{"compound": "Cs₄Rb₂Cr₂O₇", "space_group": "No. 14", "method": "PBE+U", "unit cell volume [Å³]": 702.9, "number of atoms in the cell": 30}
{"compound": "CdH₂I₅", "space_group": "No. 1", "method": "r2SCAN+rVV10", "unit cell volume [Å³]": 309.5, "number of formula units Z": 1}